formula; symmetry; theory; result
Mn2SeS; P-6m2, no. 187; r²SCAN; "volume of the conventional unit cell 73.44 Å³; number of formula units Z 1"
Ga2NiV; P4/mmm, no. 123; r²SCAN; conventional cell volume (Z = 1) 51.92 Å³
AlPO4; P-6; r²SCAN; "unit-cell volume 293.0 Å³; number of atoms in the cell 18; volume per atom 16.28 Å³"
Ta3HfSi4; Pmmm, no. 47; GGA-PBEsol; "cell volume 126.1 Å³; number of atoms in the cell 8"
Ge2C; P-3m1, no. 164; GFN1-xTB (tight binding); "volume of the conventional unit cell 106.5 Å³; number of atoms in the cell 6; volume per atom 17.75 Å³"
Ge2SiN4; I-42d, no. 122; MACE-MPA-0 (machine-learned potential); unit cell volume (Z = 4) 310.0 Å³
LuGaO3; R3, no. 146; optB88-vdW; "conventional cell volume (hexagonal axes) 366.1 Å³; number of atoms in the cell 30"
CaBiSeS; R3m; LDA; "unit cell volume (hexagonal axes, 12 atoms) 299.9 Å³; volume per atom 24.99 Å³"
NbSnHf2O8; Amm2, no. 38; GGA-PBEsol; "cell volume (Z = 2) 267.2 Å³; volume per atom 11.13 Å³"
Zn2YbP2; P-3m1, no. 164; r²SCAN; "unit cell volume 92.15 Å³; number of atoms in the cell 5"
CuNiCrF6; P321; PBE+U; "unit cell volume 321.3 Å³; number of formula units Z 3; volume per atom 11.90 Å³"
Bi4Y3La2Sb; Imm2, no. 44; GGA-PBEsol; "cell volume 639.0 Å³; number of formula units Z 2"
LaNa3H2O2; R-3m, no. 166; r²SCAN; "unit cell volume (hexagonal axes) 373.9 Å³; number of formula units Z 3; volume per atom 15.58 Å³"
chalcopyrite GaAgTe2; -; r²SCAN; "cell volume V (16 atoms) 491.5 Å³; volume per atom 30.72 Å³"
Mo5TiTa3; Cm, no. 8; r²SCAN; "unit-cell volume (18 atoms) 295.5 Å³; volume per atom 16.42 Å³"
AlGa2N3; Cmc21, no. 36; r²SCAN+D4; volume of the unit cell (Z = 4) 263.3 Å³